Computed values

When Mg3SiO4F2 [Pnma] is calculated with DFT (r2SCAN), the m_e* (DOS) is 0.46 m_0, the N_c at 300 K is 7.8e+18 cm⁻³, the energy distance from the lowest conduction band to the next is 1.44 eV, the effective mass (holes) is 3.9 m_0, the hole density-of-states effective mass is 4.1 m_0 and the effective density of states in the valence band at 300 K is 2.1e+20 cm⁻³.
We ran DFT (r2SCAN) on Li3Ga(BO3)2 [P-1] and found that its m_e* (DOS) is 0.64 m_0, its N_c at 300 K is 1.3e+19 cm⁻³, its energy distance from the lowest conduction band to the next is 1.73 eV, its effective mass (holes) is 8.7 m_0, its hole density-of-states effective mass is 9.4 m_0 and its effective density of states in the valence band at 300 K is 7.2e+20 cm⁻³.
When Sr3In2O5Br2 [I4/mmm] is calculated with r2SCAN+rVV10, the m_e* (DOS) is 0.34 m_0, the N_c at 300 K is 4.9e+18 cm⁻³, the energy distance from the lowest conduction band to the next is 1.03 eV, the effective mass (holes) is 0.79 m_0, the hole density-of-states effective mass is 2.3 m_0 and the effective density of states in the valence band at 300 K is 8.8e+19 cm⁻³.
We ran DFT (r2SCAN) on CsHgScF6 [P312] and found that its m_e* (DOS) is 1.0 m_0, its N_c at 300 K is 2.5e+19 cm⁻³, its energy distance from the lowest conduction band to the next is 2.80 eV, its effective mass (holes) is 13 m_0, its hole density-of-states effective mass is 15 m_0 and its effective density of states in the valence band at 300 K is 1.5e+21 cm⁻³.
We ran DFT (r2SCAN) on Sr2LaRuO6 [P2_1/c] and found that its m_e* (DOS) is 2.2 m_0, its N_c at 300 K is 8.4e+19 cm⁻³, its ΔE to next CB (same spin) is 0.27 eV, its effective mass (holes) is 3.8 m_0, its hole density-of-states effective mass is 5.3 m_0 and its effective density of states in the valence band at 300 K is 3.1e+20 cm⁻³.
When CsZnGaBr4 [P21/m] is calculated with r2SCAN+rVV10, the m_e* (DOS) is 2.0 m_0, the N_c at 300 K is 7e+19 cm⁻³, the energy distance from the lowest conduction band to the next is 0.01 eV, the effective mass (holes) is 1.2 m_0, the hole density-of-states effective mass is 1.9 m_0 and the effective density of states in the valence band at 300 K is 6.7e+19 cm⁻³.
We ran r2SCAN+U on Ni2FeGeO6 [P1] and found that its m_e* (DOS) is 6.5 m_0, its N_c at 300 K is 4.2e+20 cm⁻³, its ΔE to next CB (same spin) is 1.38 eV, its effective mass (holes) is 4.7 m_0, its hole density-of-states effective mass is 6.6 m_0 and its effective density of states in the valence band at 300 K is 4.3e+20 cm⁻³.
When BaCuF5 [Immm] is calculated with DFT (r2SCAN), the m_e* (DOS) is 14 m_0, the N_c at 300 K is 1.3e+21 cm⁻³, the effective mass (holes) is 2.2 m_0, the hole density-of-states effective mass is 13 m_0, the effective density of states in the valence band at 300 K is 1.1e+21 cm⁻³ and the energy offset between the first and second valence bands is 1.12 eV.
We ran DFT (r2SCAN) on Ba3In2WO9 [P-3m1] and found that its m_e* (DOS) is 9.3 m_0, its N_c at 300 K is 7.1e+20 cm⁻³, its energy distance from the lowest conduction band to the next is 0.09 eV, its effective mass (holes) is 3.0 m_0, its hole density-of-states effective mass is 6.8 m_0 and its effective density of states in the valence band at 300 K is 4.5e+20 cm⁻³.
When α-Rb2Te is calculated with r2SCAN+rVV10, the m_e* (DOS) is 0.27 m_0, the N_c at 300 K is 3.5e+18 cm⁻³, the energy distance from the lowest conduction band to the next is 1.02 eV, the effective mass (holes) is 4.8 m_0, the hole density-of-states effective mass is 6.4 m_0 and the effective density of states in the valence band at 300 K is 4.1e+20 cm⁻³.
When Pb2VF8 [C2/m] is calculated with r2SCAN+U, the m_e* (DOS) is 19 m_0, the N_c at 300 K is 2.2e+21 cm⁻³, the ΔE to next CB (same spin) is 0.00 eV, the effective mass (holes) is 7.7 m_0, the hole density-of-states effective mass is 7.3 m_0 and the effective density of states in the valence band at 300 K is 5e+20 cm⁻³.
We ran r2SCAN+rVV10 on TlPaBr6 [R-3] and found that its m_e* (DOS) is 39 m_0, its N_c at 300 K is 6e+21 cm⁻³, its energy distance from the lowest conduction band to the next is 0.19 eV, its effective mass (holes) is 2.7 m_0, its hole density-of-states effective mass is 4.8 m_0 and its effective density of states in the valence band at 300 K is 2.7e+20 cm⁻³.